Calculated properties

Ca₂HfO₄ (#55), v_{Ca} | r2SCAN with HSE06 band edges | emission width at 300 K (electron capture at charge -1): 0.66 eV
Li₃SbO₄ (#13), F_{O}, at (x, y, z) = (0.26, 0.14, 0.02), Wyckoff 4g | r2SCAN with HSE06 band edges | emission width at 300 K (hole capture at charge -1): 0.76 eV
monoclinic AlNbO4 (C2/m), interstitial H | r2SCAN with HSE06 band edges | emission width at 300 K (hole capture at charge 0): 0.68 eV
Ba2SrSeO6 (Fm-3m), O vacancy | r2SCAN with HSE06 band edges (remark: further charges may be stable) | emission width at 300 K (hole capture at charge 0): 0.71 eV
ordered Mg₀.₅Zn₀.₅Se (#31), Zn_{Se}, on the 2a site, fractional coordinates 0, 0.43, 0.13 | r2SCAN+rVV10 with HSE06 band edges | emission width at 300 K (electron capture at charge +2): 0.44 eV
Ba3Sn2O7 (I4/mmm), O vacancy, site 2b at 0 0 0.5 | r2SCAN with HSE06 band edges (remark: further charges may be stable) | emission width at 300 K (hole capture at charge +1): 0.56 eV
ordered Mg₀.₇₅Zn₀.₂₅O (#47), v_{Zn} | r2SCAN with HSE06 band edges (remark: further charges may be stable) | emission width at 300 K (electron capture at charge -1): 0.62 eV
ordered AlSb₀.₅As₀.₅ (#122), v_{Sb} | r2SCAN+rVV10 with HSE06 band edges (remark: further charges may be stable) | emission width at 300 K (electron capture at charge 0): 0.38 eV